Density, by material and method

body-centered cubic W
- calculated, PBEsol: 19.44 g/cm³
- calculated, PBE: 18.92 g/cm³
- calculated, r²SCAN+rVV10: 19.33 g/cm³
- calculated, LDA: 19.69 g/cm³
- calculated, r2SCAN: 19.19 g/cm³
- expt.: 19.3 g/cm³ (bcc, wire)

rock-salt PbPo
- calculated, optB86b-vdW: 9.47 g/cm³
- calculated, r²SCAN+rVV10: 9.54 g/cm³
- calculated, HSE06+D3: 10.05 g/cm³
- calculated, r2SCAN: 9.33 g/cm³
- calculated, HSE06: 9.425 g/cm³
- calculated, PBEsol: 9.73 g/cm³
- expt.: 9.6 g/cm³ (halite)

hexagonal Rb2MnF6
- calculated, PBE: 3.57 g/cm³
- calculated, r²SCAN+U+rVV10: 4.04 g/cm³
- calculated, r²SCAN+U: 3.89 g/cm³
- calculated, HSE06: 3.69 g/cm³
- expt.: 3.98 g/cm³ (hexagonal, K2MnF6 type, X-ray density)

K2SeS2O6 (P21/c)
- calculated, r2SCAN: 2.58 g/cm³
- expt.: 2.57 g/cm³ (X-ray diffraction)
- expt.: 2.56 g/cm³ (monoclinic)

CeOCl (P4/nmm)
- calculated, PBE: 5.538 g/cm³
- calculated, r²SCAN+U: 5.55 g/cm³
- calculated, r²SCAN+rVV10: 5.66 g/cm³
- calculated, r2SCAN: 5.57 g/cm³
- expt.: 5.5 g/cm³ (tetragonal)

cubic HfO2
- calculated, r²SCAN+rVV10: 10.88 g/cm³
- calculated, r²SCAN0: 10.93 g/cm³
- calculated, HSE06: 10.82 g/cm³
- calculated, PBE: 10.65 g/cm³
- calculated, r2SCAN: 10.8 g/cm³
- calculated, LDA: 11.29 g/cm³
- calculated, PBEsol: 11.05 g/cm³
- expt.: 10.3 g/cm³ (fluorite, high-temperature phase)

HgCr2S4 (Fd-3m)
- calculated, r2SCAN: 5.27 g/cm³
- calculated, PBEsol: 5.469 g/cm³
- calculated, PBE: 5.205 g/cm³
- calculated, r²SCAN+rVV10: 5.33 g/cm³
- expt.: 5.32 g/cm³ (spinel)

Cs2CrO4 (Pnma)
- calculated, r²SCANh: 4.27 g/cm³
- calculated, r²SCAN+U: 4.25 g/cm³
- calculated, r2SCAN: 4.25 g/cm³
- expt.: 4.237 g/cm³
- expt.: 4.23 g/cm³ (298 K)
- expt.: 4.24 g/cm³